bulk 2H-molybdenum disulfide, interstitial cobalt diffusion, charge state 0, unpaired electrons: 1; r²SCAN; migration barrier (within the (0 0 1) plane): 0.95 eV
PbFCl-type NdSF, nitrogen on the sulfur site (NS); r²SCAN with HSE06 band edges (remark: further charges may be stable); zero phonon line (hole capture at charge -1): 1.21 eV; classical barrier to nonradiative capture (hole capture at charge -1): 0.01 eV
Rb2NaBO3 [C2, no. 5]; r²SCAN; electron effective mass: 0.50 m_e
MoCu [Pmma, no. 51]; PET-OMAD-S (machine-learned potential); volume: 13.4 Å³/atom
BaMgF4 [Cmc21], O on F's site, site 4a at 0 0.48 0.35, in the growth that favours it most; r²SCAN with HSE06 band edges; formation energy with Fermi level at valence band top (charge +2): -0.96 eV; formation energy with Fermi level at valence band top (charge 0): 1.73 eV; formation energy with Fermi level at valence band top (charge -1): 6.05 eV
YTiGa [P4/nmm, no. 129]; r²SCAN; nearest neighbours (Ti–Ga): 2.76 Å; nearest neighbours (Y–Ga): 3.04 Å
Ti3Ni2Rh2As4 [Pm, no. 6]; r²SCAN; elastic constant (C44): 64.9 GPa; elastic constant (C55): 70.7 GPa; elastic constant (C66): 72.7 GPa; elastic constant (C15): 11.4 GPa; elastic constant (C25): -4.1 GPa; elastic constant (C35): 8.9 GPa
PdAu2F6 [P-1, no. 2], mobile electrons; HSE06+SOC; Seebeck coefficient at 300 K (doping 1e+18 per cm³): -638 μV/K; Seebeck coefficient at 300 K (doping 1e+19 per cm³): -440 μV/K; Seebeck coefficient at 300 K (doping 1e+20 per cm³): -244 μV/K; Seebeck coefficient at 300 K (doping 1e+21 per cm³): -81 μV/K
Ag3In [I4/mmm, no. 139]; r²SCAN; unscreened plasma energy of free electrons: 7.94 eV; least unscreened plasma energy over polarisations: 7.63 eV; plasmonic quality −ε1/ε2 at 633 nm: 1.9; sunlight absorbed by an opaque piece: 16 %; daylight through a 10 nm film: 35 %; width of hyperbolic range: 0.00 eV
Ba6TeSe2S3 [C2/m, no. 12]; r²SCAN+rVV10; energy above hull: 21 meV/atom; cohesive energy: 4.89 eV/atom; density: 4.71 g/cm³; formation energy with spin-orbit coupling: -2.353 eV/atom
LiLa2CuO2S2 [P-4m2, no. 115], +1.6% biaxial strain parallel to (100), zero out-of-plane strain; GGA-PBEsol; energy relative to the unstrained cell: 4.908 meV/atom; mean in-plane stress, positive in tension: 2.873 GPa
Rh3CuGa2 [P-3m1, no. 164]; r²SCAN; interband ε2 (0.5 eV): 26; interband ε2 (0.75 eV): 21; interband ε2 (1 eV): 25; interband ε2 (1.25 eV): 19; interband ε2 (1.5 eV): 19; interband ε2 (2 eV): 17
Ag5Cu2F12 [Cm]; r²SCAN+U; mean Bader basin volume (Ag): 16.4 Å³; mean Bader basin volume (Cu): 8.6 Å³; mean Bader basin volume (F): 13.0 Å³
Y2Mo2Si2C [C2/m, no. 12]; r²SCAN; elastic constant (C11): 267 GPa; elastic constant (C12): 126 GPa; elastic constant (C13): 80.9 GPa; elastic constant (C22): 195 GPa; elastic constant (C23): 97.9 GPa; elastic constant (C33): 248 GPa
C19H17NO3 [P-1]; r²SCAN+rVV10; electron mass (at 10° from [1−11]): 17 m_e
C8H10FeO4 [P-1, no. 2]; r²SCAN+rVV10; highest phonon frequency: 3072 cm-1; mean phonon frequency: 1139 cm-1; Debye temperature of the mean phonon frequency: 2184 K; widest phonon gap: 1403 cm-1; zero point energy: 211.8 meV/atom; isochoric specific heat at 298 K: 0.912 J/(g K)